{"formula": "Heusler YPd2In", "xc": "GGA-PBEsol", "unit cell volume [Å³]": 299.7, "number of formula units Z": 4, "volume per atom [Å³]": 18.73}
{"formula": "BaSrZrTiO6", "sg": "Pmm2", "xc": "SevenNet-l3i5 (machine-learned potential)", "unit cell volume [Å³]": 140.8, "number of atoms in the cell": 10, "volume per atom [Å³]": 14.08}
{"formula": "NbNiCo4", "sg": "F-43m", "xc": "TM", "remark": "doubtful", "unit cell volume [Å³]": 280.7, "number of atoms in the cell": 24}
{"formula": "AlTaO4 (aluminium tantalate)", "sg": "I41md", "xc": "r²SCAN", "unit cell volume [Å³]": 247.2, "number of atoms in the cell": 24}
{"formula": "Li2AlGaI8", "sg": "C2", "xc": "GGA-PBEsol", "remark": "doubtful: it relaxed to a cell whose proportions differ from the given one's by over 8%", "unit cell volume [Å³]": 935.8, "number of formula units Z": 2}
{"formula": "orthorhombic zinc monoantimonide", "sg": "Pbca", "xc": "GGA-PBEsol", "unit cell volume [Å³]": 380.1, "number of atoms in the cell": 16}
{"formula": "BaLaCuTiO6", "sg": "Pmma", "xc": "r²SCAN", "unit cell volume (40 atoms) [Å³]": 483.2, "volume per atom [Å³]": 12.08}
{"formula": "HfVO4", "sg": "Cmmm", "xc": "MACE-MPA-0 (machine-learned potential)", "unit cell volume (Z = 2) [Å³]": 139.6}
{"formula": "AgAl", "sg": "P21/m", "xc": "GGA-PBEsol", "unit cell volume [Å³]": 132.6, "number of atoms in the cell": 8}
{"formula": "KLiNiF6", "sg": "F-43m", "xc": "r²SCAN+U", "unit cell volume [Å³]": 456.8, "number of atoms in the cell": 36}
{"formula": "cubic perovskite BaRuO3", "sg": "Pm-3m", "xc": "LAK", "unit cell volume [Å³]": 68.26, "number of formula units Z": 1, "volume per atom [Å³]": 13.65}
{"formula": "Li2SnO3", "sg": "Cmc21", "xc": "rigid-ion Morse (force field)", "remark": "doubtful: it relaxed to a cell whose proportions differ from the given one's by over 8%", "unit cell volume [Å³]": 285.2, "number of formula units Z": 4, "volume per atom [Å³]": 11.88}